First-principles data

Pd5AgP in #123, neutral P-site vacancy, P-rich conditions by r2SCAN meta-GGA -> energy of formation with atoms fixed at their unrelaxed positions 3.41 eV, net magnetic moment change Δμ 0.0 μB